{"formula": "MgCu2SiTeS3", "sg": "No. 31", "xc": "PBEsol", "energy of mixing from MgCu2SiS4 and MgCu2SiTe4 in the Pmn21 structure [meV/atom]": 37.82}